Simulation summary

PET-OMAD-S (machine-learned potential) run on WSb2 in Pa-3 finished: energy relative to the Pnnm structure = 460.1 meV/atom